Simulation summary

[diffusion Monte Carlo on cohesion (with LDA's fixed nodes)] cesium metaborate [R3̄c]: DMC cohesive energy = 5.531 eV per atom
[diffusion Monte Carlo on cohesion (with LDA's fixed nodes)] β-barium borate: DMC cohesive energy = 6.51 eV per atom
[diffusion Monte Carlo on cohesion (with LDA's fixed nodes)] Ba₅P₄ [Cmce]: DMC cohesive energy = 3.79 eV per atom